We ran r2SCAN+rVV10 on Sn3S5 (space group P2_1/m) and found that its density is 4.49 g/cm³, its decomposition energy (negative if stable) is 10 meV/atom and its atomization energy per atom is 3.73 eV per atom.
We ran r2SCAN meta-GGA on Al2Pt2MgY (space group P-3m1) and found that its unscreened intraband plasma energy is 5.84 eV, its lowest bare plasma energy over all polarisations is 5.52 eV, its localized surface plasmon resonance quality factor −ε1/ε2 at 633 nm is 0.55, its solar absorptance of an opaque sample is 35 % and its visible light transmission (VLT) through a 10 nm film is 42 %.
When InTlSiS4 (space group Pnma) is calculated with r2SCAN + spin-orbit coupling, the hole-band spin splitting is 0.00 meV, the VB spin-splitting coefficient α is 0.00 eV Å, the spin splitting ΔCB is 0.00 meV and the CB spin-splitting coefficient α is 0.00 eV Å.
We ran r2SCAN+rVV10 on Sn3O4 (space group P2_1/c) ((100) in-plane biaxial strain of +3%, no out-of-plane cell relaxation) and found that its average nearest-neighbor distance ⟨dNN⟩ is 2.082 angstrom, its minimum first-shell distance around Sn is 2.064 angstrom and its distance from Sn to its farthest first-shell neighbor is 2.137 angstrom.
When InRu2Y3 (space group P4/mmm) (biaxial ε∥ = -2%, (110) plane) is calculated with HSE06 hybrid DFT, the computed energy band gap is 0.00 eV.
We ran r2SCAN meta-GGA on Zn2Ca3Sr2 (space group C2/m) and found that its V/N is 36.5 A^3/atom.
When Al2Au2AgCa (space group P-3m1) is calculated with r2SCAN meta-GGA, the Fermi-level density of states is 0.34 per eV per atom.
When TiHfBa2S6 (space group R-3m) is calculated with r2SCAN meta-GGA, the slope of Eg versus pressure is -38.2 meV/GPa, the computed band gap volume deformation potential is 2.33 eV, the computed hydrostatic deformation potential of the lowest direct gap (dE/d ln V) is 2.33 eV and the inverse volume compressibility is 61.1 GPa.
When Nb2MnBa3O9 (space group P-3m1) is calculated with r2SCAN + spin-orbit coupling, the anisotropy constant K is 0.0067 MJ/m³.
We ran r2SCAN meta-GGA on In2Rh4MgSc (space group P4/mmm) and found that its imaginary dielectric function ε2 (interband only) at 3 eV is 12 and its imaginary dielectric function ε2 (interband only) at 5 eV is 8.3.
We ran HSE06 hybrid DFT on Sr2MgH6 (space group P-3m1) (-1% uniaxial strain along [11-20]) and found that its average Poisson strain is 0.184 %.
When PtZnF6 (space group R-3) is calculated with r2SCAN meta-GGA, the ω_max is 648 cm^-1, the ωLO,max at Γ is 640 cm^-1, the average phonon frequency is 299 cm^-1, the equivalent Debye temperature for the first phonon frequency moment is 574 K, the largest frequency gap in the phonon band structure is 184 cm^-1 and the ZPVE is 55.7 meV/atom.